DFT results

formula; space group; functional; remark; total spin moment per formula unit [μB]
RhTeI; P3m1; r2SCAN+D4; -; 0.00
Al4As2Se3; Pc; r2SCAN+rVV10; -; 0.00
K3MgTiBr9; P6_3; r²SCAN; -; 0.00
LiPt; P2_13; PBE; -; 0.00
SrSmFeO4; Aem2; r2SCAN+U; 4f moments left out; 0.00
Ti4Co9; R-3m; r²SCAN; -; 10.88
Cs3CdBiTe; Pmc2_1; r²SCAN; -; 0.00
BaSeF; C2/m; r2SCANh; -; 0.00
Hf2VN4; Cmcm; r²SCAN; -; 0.10
CaRh2O6; P-31m; r2SCAN+SOC; other calculations of this phase find no net moment; 3.94
TlBi15O8F32; P1; r2SCAN+rVV10; -; 0.00
Sr2MnO3; Immm; r²SCAN; -; 3.45
Sc2CrS4; C2/m; PBEsol; another spin order may be lower; 2.73
PbTi2O6; P-31m; HSEsol; -; 0.00
U2Ni2In; P4/mbm; r²SCAN; -; 0.00
Fe2Ni; P-3m1; PBE; -; 5.74